First-principles data

crystal; symmetry; method; result
Ni2N (dinickel nitride); No. 123; DFT (r2SCAN); "Drude plasma energy ħΩ_p 4.98 eV; rms band velocity at the Fermi level 3.69 ×10⁵ m/s; ρ_0 × λ 7.80 ×10⁻¹⁶ Ω m²; ω_p,min 4.40 eV; maximum plasma energy ħω_p 5.98 eV; ρλ product along the best axis 5.15 ×10⁻¹⁶ Ω m²"
Fe2Pd9Ag; P4/mmm; DFT (r2SCAN); "Drude plasma energy ħΩ_p 5.03 eV; rms band velocity at the Fermi level 4.55 ×10⁵ m/s; ρ_0 × λ 11.7 ×10⁻¹⁶ Ω m²; ω_p,min 4.75 eV; maximum plasma energy ħω_p 5.16 eV; ρλ product along the best axis 10.4 ×10⁻¹⁶ Ω m²"
Ba2MgGa3; No. 44; DFT (r2SCAN); "Drude plasma energy ħΩ_p 2.22 eV; rms band velocity at the Fermi level 3.97 ×10⁵ m/s; ρ_0 × λ 42.5 ×10⁻¹⁶ Ω m²; ω_p,min 1.41 eV; maximum plasma energy ħω_p 3.08 eV; ρλ product along the best axis 23.3 ×10⁻¹⁶ Ω m²"
Sr3Pd3Cu; No. 12; DFT (r2SCAN); "Drude plasma energy ħΩ_p 2.86 eV; rms band velocity at the Fermi level 5.16 ×10⁵ m/s; ρ_0 × λ 33.4 ×10⁻¹⁶ Ω m²; ω_p,min 2.27 eV; maximum plasma energy ħω_p 3.49 eV; ρλ product along the best axis 26.1 ×10⁻¹⁶ Ω m²"
Zr4MoCu3; P4/mmm; DFT (r2SCAN); "Drude plasma energy ħΩ_p 3.66 eV; rms band velocity at the Fermi level 3.75 ×10⁵ m/s; ρ_0 × λ 14.6 ×10⁻¹⁶ Ω m²; ω_p,min 2.38 eV; maximum plasma energy ħω_p 4.15 eV; ρλ product along the best axis 11.6 ×10⁻¹⁶ Ω m²"
Zr6In2H; Fm-3m; DFT (r2SCAN); "Drude plasma energy ħΩ_p 2.83 eV; rms band velocity at the Fermi level 3.87 ×10⁵ m/s; ρ_0 × λ 24.5 ×10⁻¹⁶ Ω m²"
Sc3Ir4Ga; No. 47; DFT (r2SCAN); "Drude plasma energy ħΩ_p 1.70 eV; rms band velocity at the Fermi level 3.97 ×10⁵ m/s; ρ_0 × λ 78.5 ×10⁻¹⁶ Ω m²; ω_p,min 1.36 eV; maximum plasma energy ħω_p 2.20 eV; ρλ product along the best axis 44.6 ×10⁻¹⁶ Ω m²"
Ti4Ru3Ir; No. 47; DFT (r2SCAN); "Drude plasma energy ħΩ_p 4.10 eV; rms band velocity at the Fermi level 5.19 ×10⁵ m/s; ρ_0 × λ 15.6 ×10⁻¹⁶ Ω m²; ω_p,min 3.49 eV; maximum plasma energy ħω_p 4.62 eV; ρλ product along the best axis 11.6 ×10⁻¹⁶ Ω m²"
CoIrAl2; Fm-3m; DFT (r2SCAN); "Drude plasma energy ħΩ_p 4.42 eV; rms band velocity at the Fermi level 6.43 ×10⁵ m/s; ρ_0 × λ 17.2 ×10⁻¹⁶ Ω m²"
Hf3Te4; No. 176; r2SCAN+rVV10; "Drude plasma energy ħΩ_p 1.90 eV; rms band velocity at the Fermi level 3.54 ×10⁵ m/s; ρ_0 × λ 56.3 ×10⁻¹⁶ Ω m²; ω_p,min 1.29 eV; maximum plasma energy ħω_p 2.14 eV; ρλ product along the best axis 46.9 ×10⁻¹⁶ Ω m²"
Y2Te; No. 62; r2SCAN+rVV10; "Drude plasma energy ħΩ_p 1.86 eV; rms band velocity at the Fermi level 2.31 ×10⁵ m/s; ρ_0 × λ 36.4 ×10⁻¹⁶ Ω m²; ω_p,min 1.61 eV; maximum plasma energy ħω_p 2.13 eV; ρλ product along the best axis 30.8 ×10⁻¹⁶ Ω m²"
LaPd2Sb2; No. 139; DFT (r2SCAN); "Drude plasma energy ħΩ_p 4.08 eV; rms band velocity at the Fermi level 6.79 ×10⁵ m/s; ρ_0 × λ 20.8 ×10⁻¹⁶ Ω m²; ω_p,min 3.92 eV; maximum plasma energy ħω_p 4.39 eV; ρλ product along the best axis 16.7 ×10⁻¹⁶ Ω m²"
La4Ag2S; No. 12; DFT (r2SCAN); "Drude plasma energy ħΩ_p 2.28 eV; rms band velocity at the Fermi level 2.70 ×10⁵ m/s; ρ_0 × λ 27.6 ×10⁻¹⁶ Ω m²; ω_p,min 1.75 eV; maximum plasma energy ħω_p 2.72 eV; ρλ product along the best axis 19.9 ×10⁻¹⁶ Ω m²"
La5SnSe4; No. 87; r2SCAN+rVV10; "Drude plasma energy ħΩ_p 3.85 eV; rms band velocity at the Fermi level 6.03 ×10⁵ m/s; ρ_0 × λ 20.7 ×10⁻¹⁶ Ω m²; ω_p,min 3.71 eV; maximum plasma energy ħω_p 4.13 eV; ρλ product along the best axis 17.8 ×10⁻¹⁶ Ω m²"
Ba9Pb3N2; No. 164; DFT (r2SCAN); "Drude plasma energy ħΩ_p 0.89 eV; rms band velocity at the Fermi level 2.37 ×10⁵ m/s; ρ_0 × λ 187 ×10⁻¹⁶ Ω m²; ω_p,min 0.87 eV; maximum plasma energy ħω_p 0.93 eV; ρλ product along the best axis 187 ×10⁻¹⁶ Ω m²"
MgIn3Sn3; No. 148; DFT (r2SCAN); "Drude plasma energy ħΩ_p 6.04 eV; rms band velocity at the Fermi level 8.92 ×10⁵ m/s; ρ_0 × λ 12.9 ×10⁻¹⁶ Ω m²; ω_p,min 5.97 eV; maximum plasma energy ħω_p 6.18 eV; ρλ product along the best axis 12.3 ×10⁻¹⁶ Ω m²"